Computed values

PBEsol+DMFT gives the (100) surface of TiPt5 (Cmmm) (3.9 Å film) a Sommerfeld constant of 9.696 mJ/(mol K²).